DFT results

r2SCAN+rVV10 predicts that Tl₂LaTe₃ (P3̄m1, no. 164) has a unit-cell volume of 214.6 Å³ and a number of formula units Z of 1.

SevenNet-0+D3(BJ) (machine-learned potential) gives β-magnesium pyrophosphate a unit-cell volume of 235.7 Å³ and a number of atoms in the cell of 22.

PBEsol predicts that BaMg₃ (P6₃/mmc, no. 194) has a unit-cell volume (Z = 2) of 256.6 Å³ and a volume per atom of 32.07 Å³.

PBEsol gives RuIrGeSi (Pmn2₁, no. 31) a unit-cell volume of 112.4 Å³ and a number of formula units Z of 2.

r²SCAN gives CuPdO2 (I41/amd) a unit-cell volume (32 atoms) of 372.5 Å³ and a volume per atom of 11.64 Å³.

r²SCAN predicts that Ba₆NiAg₃ (P2₁/c, no. 14) has a unit-cell volume of 837.0 Å³ and a number of formula units Z of 2.

LDA gives Ba2TiSnO6 (P4mm) a unit-cell volume (10 atoms) of 129.8 Å³.

r2SCAN+rVV10 predicts that PdScAlTe₅ (P1̄, no. 2) has a unit-cell volume (16 atoms) of 457.3 Å³.

r²SCAN predicts that RuCo₄NiAl₂ (R3̄m, no. 166) has a unit-cell volume (hexagonal axes) of 282.7 Å³ and a number of atoms in the cell of 24.

r2SCAN+D3(BJ) predicts that C (I4/mmm) has a unit-cell volume of 29.10 Å³, a number of atoms in the cell of 4 and a volume per atom of 7.276 Å³.

HSE06 gives Al15RhW8O48 (P312) a unit-cell volume of 670.3 Å³, a number of formula units Z of 1 and a volume per atom of 9.310 Å³.

BEEF-vdW predicts that Au₇Ni (I4/mmm, no. 139) has a unit-cell volume of 283.1 Å³, a number of atoms in the cell of 16 and a volume per atom of 17.69 Å³.

HSE06 predicts that BaSrCrTaO₆ (F4̄3m, no. 216) (remark: not the ground state) has a unit-cell volume of 504.9 Å³ and a number of atoms in the cell of 40.

r2SCAN+rVV10 predicts that Rb₆AuI₂Br₃ (C2/m, no. 12) has a unit-cell volume (Z = 2) of 1032 Å³.

PBEsol predicts that VFeGaC (P63mc) has a unit-cell volume (Z = 2) of 88.50 Å³.

PBEsol predicts that Co4Pd6Pt4Be (I4/mmm) has a unit-cell volume of 395.1 Å³ and a number of formula units Z of 2.

LDA predicts that InGaBN3 (Imm2) has a unit-cell volume of 123.5 Å³, a number of formula units Z of 2 and a volume per atom of 10.29 Å³.

PBE predicts that HfGeSi₂O₈ (P2, no. 3) has a unit-cell volume (12 atoms) of 127.0 Å³.

r²SCAN gives KNbS₂ (P6₃/mmc, no. 194) a unit-cell volume of 160.6 Å³ and a number of atoms in the cell of 8.

PBEsol gives HgIn (Pm3̄m, no. 221) a unit-cell volume of 48.88 Å³ and a number of formula units Z of 1.

PET-MAD-S 1.6+D3(BJ) (machine-learned potential) predicts that SnGeSSe₃ (Pm, no. 6) has a unit-cell volume of 141.6 Å³, a number of formula units Z of 1 and a volume per atom of 23.60 Å³.

r²SCAN predicts that Pd₇Ir (Fm3̄m, no. 225) has a unit-cell volume of 472.7 Å³, a number of formula units Z of 4 and a volume per atom of 14.77 Å³.

CHGNet 0.3.0 (machine-learned potential) gives cesium calcium hydride (Pm3̄m, no. 221) a unit-cell volume of 98.72 Å³, a number of atoms in the cell of 5 and a volume per atom of 19.74 Å³.

r2SCAN+U predicts that MnW₂O₆ (P4₂/mnm, no. 136) has a unit-cell volume (18 atoms) of 202.9 Å³.

PBEsol predicts that ferroelectric LiNbO3 (R3c) has a unit-cell volume (hexagonal axes, 30 atoms) of 315.2 Å³.

r²SCAN predicts that MnCoIr₂Si₂ (P2₁/m, no. 11) has a unit-cell volume (12 atoms) of 161.9 Å³.

vdW-DF3-opt2 predicts that IrAg₂CuAl₄ (P3m1, no. 156) has a unit-cell volume (Z = 1) of 126.4 Å³.

r2SCAN+rVV10 gives Au2RuSe3 (Pm) a unit-cell volume (Z = 13) of 1619 Å³.

r2SCAN+U gives Cs₂FeO(SO₄)F (P2₁/m, no. 11) a unit-cell volume of 361.4 Å³ and a number of atoms in the cell of 20.

rev-vdW-DF2 gives BiRuO₃ (Pm3̄m, no. 221) a unit-cell volume (Z = 1) of 61.87 Å³ and a volume per atom of 12.37 Å³.

r²SCAN gives Hf₂Mn₃Fe (R3̄m, no. 166) a unit-cell volume (hexagonal axes, Z = 3) of 274.3 Å³.

r2SCAN+D4 predicts that CNS₂F₅ (P1̄, no. 2) has a unit-cell volume of 268.9 Å³, a number of formula units Z of 2 and a volume per atom of 14.94 Å³.